ZnRhSr$_{2}$ in #160 by r2SCAN+rVV10 → computed band gap of the monolayer 0.00 eV
Ta$_{3}$SIBr$_{6}$ in #156 by r2SCAN+rVV10 → computed band gap of the monolayer 1.07 eV
CrI$_{3}$ in #148 by HSE06 → computed band gap of the monolayer 2.00 eV
NpBr$_{2}$F in #160 by HSE06 → computed band gap of the monolayer 3.44 eV
HfPbCl$_{6}$ in #163 by HSE06 → computed band gap of the monolayer 5.12 eV
BiSbBr$_{6}$ in #5 by HSE06 → computed band gap of the monolayer 3.28 eV